First-principles data

C5H13Cl3N2Zn (space group P2_1, no. 4)
functional: rVV10
average electron effective mass: 1.15 mₑ

PbHg3STe3 (space group Pmm2)
functional: MVS
average electron effective mass: 0.26 mₑ

C5H4CaN2O5 (space group P2_1/c, no. 14)
functional: r²SCAN+rVV10
average electron effective mass: 2.90 mₑ

Sn2Ge3Se2Te3 (space group R3m)
functional: r2SCAN
average electron effective mass: 0.25 mₑ

BiAlTe3 (space group P2_1/m, no. 11)
functional: MVS
average electron effective mass: 0.56 mₑ

Ni3OF5 (space group P2/m, no. 10)
functional: r²SCAN+U
average electron effective mass: 9.20 mₑ

KRbNa2Cd2Te4 (space group C222)
functional: vdW-DF-cx
average electron effective mass: 0.14 mₑ

Ga4P3As (space group R3m, no. 160)
functional: LDA
remark: doubtful
average electron effective mass: 0.31 mₑ

RbCaSbBr6 (space group P312)
functional: r²SCAN+rVV10
average electron effective mass: 1.10 mₑ

Zr2SnSiO8 (space group Imm2, no. 44)
functional: PBEsol
average electron effective mass: 0.46 mₑ

AcAgSeS (space group R-3m, no. 166)
functional: r²SCAN+rVV10
average electron effective mass: 0.35 mₑ

K4AgAuBr10 (space group P4mm)
functional: HSE06
remark: doubtful
average electron effective mass: 0.23 mₑ

Ba3Sc2S6 (space group I4/mmm)
functional: r²SCAN+rVV10
average electron effective mass: 0.99 mₑ

RbKPb2S3 (space group Cm, no. 8)
functional: BEEF-vdW
average electron effective mass: 0.72 mₑ

CuHg2AlS4 (space group I-42m, no. 121)
functional: PBEsol
remark: doubtful: the gap is so narrow that the bands may be inverted
average electron effective mass: 0.06 mₑ

ThH2S (space group Pmmn)
functional: r2SCAN
average electron effective mass: 1.00 mₑ